Simulation summary

tetragonal Pd15GaBi4 (P4/mmm, no. 123)
functional: r²SCAN
average Bader volume of Pd: 16.5 Å3
average Bader volume of Ga: 12.4 Å3
average Bader volume of Bi: 18.7 Å3

monoclinic KFe2(HSeO3)(SeO3)3 (P2, no. 3)
functional: r2SCAN+U
average Bader volume of K: 19.5 Å3
average Bader volume of Fe: 7.7 Å3
average Bader volume of H: 1.5 Å3
average Bader volume of Se: 15.7 Å3
average Bader volume of O: 15.0 Å3

tetragonal YMg2CBi (P4/mmm, no. 123)
functional: r²SCAN
average Bader volume of Y: 15.4 Å3
average Bader volume of Mg: 6.7 Å3
average Bader volume of C: 25.9 Å3
average Bader volume of Bi: 46.2 Å3

tetragonal AuHfN (I4/mmm, no. 139)
functional: r²SCAN
average Bader volume of Au: 23.3 Å3
average Bader volume of Hf: 11.7 Å3
average Bader volume of N: 13.6 Å3

monoclinic Hf2Se3 (P21/m, no. 11)
functional: r²SCAN
average Bader volume of Hf: 14.2 Å3
average Bader volume of Se: 29.3 Å3

orthorhombic La3SbP2 (Immm, no. 71)
functional: r2SCAN+rVV10
average Bader volume of La: 23.1 Å3
average Bader volume of Sb: 41.6 Å3
average Bader volume of P: 34.5 Å3

monoclinic Y6Bi2TeSe3 (C2/m, no. 12)
functional: r2SCAN+rVV10
average Bader volume of Y: 16.8 Å3
average Bader volume of Bi: 41.7 Å3
average Bader volume of Te: 40.1 Å3
average Bader volume of Se: 32.8 Å3

triclinic C13H7ClN2O2 (P-1, no. 2)
functional: r2SCAN+rVV10
average Bader volume of C: 9.5 Å3
average Bader volume of H: 6.0 Å3
average Bader volume of O: 17.7 Å3
average Bader volume of N: 13.4 Å3
average Bader volume of Cl: 30.2 Å3